First-principles data

- Bi3 Cu1 Sn2 [P-3, #147]: r²SCAN+rVV10 unit cell volume (78 atoms) 2410 Å³
- wurtzite AlAs [P63mc]: TPSS unit cell volume (4 atoms) 92.98 Å³